DFT results

| Formula | Space group | Case | Functional | Remark | Result |
|---|---|---|---|---|---|
| rhombohedral Zr2OsCo | R-3m | (110) in-plane biaxial strain of +3% | HSE | not the ground state | atomic volume 18 Å3/atom |
| monoclinic SrCa2SnSe4 | P2/m | - | r²SCAN and r²SCAN+rVV10 | - | electronic part of the relative permittivity (ε_el) 6.64; vibrational part of the static dielectric constant 20.6; refraction index 2.58; birefringence 0.085; sub-gap reflectivity R 0.194; electronic part of the polarisability (α_el) 34.2 Å³ per formula unit |
| trigonal SrPdTeO6 | P312 | - | r²SCAN | signs depend on the cell's orientation | ionic Pockels coefficient r22 0.50 pm/V; ionic Pockels coefficient r41 -0.09 pm/V |
| SmCoO3 perovskite | - | - | r²SCAN+U shifted to the HSE06 gap | 4f levels left out | photon energy at which the direct absorption coefficient reaches 1 μm⁻¹ 3.11 eV; theoretical absorption edge offset above E_g 0.09 eV; photon energy at which the direct absorption coefficient reaches 10 μm⁻¹ 3.33 eV; α at 589 nm (direct transitions only) 0.00 per μm; theoretical maximum power conversion efficiency of a 0.5 μm thick solar cell from direct absorption 3.5 % |